{"compound": "Fm-3m Cu(111) on Cc Ga2Se3(010)", "method": "r2SCAN+rVV10", "minimum distance across the interface d_min [Å]": 2.36, "interfacial dipole shift [eV]": 0.341}
{"compound": "D019 Ti3Al(0001) on an orthorhombic LaYO3(110) substrate", "method": "r2SCAN+rVV10", "minimum distance across the interface d_min [Å]": 2.01, "interfacial dipole shift [eV]": 3.40}
{"compound": "P63/mmc MnBi(10-10) on Pnma Ca2Si(011)", "method": "r2SCAN+rVV10", "minimum distance across the interface d_min [Å]": 2.52, "interfacial dipole shift [eV]": 1.97}
{"compound": "TiSi2(001) [Fddd] on a rhombohedral AlF3(0001) substrate", "method": "r2SCAN+rVV10", "minimum distance across the interface d_min [Å]": 2.04, "interfacial dipole shift [eV]": -2.81}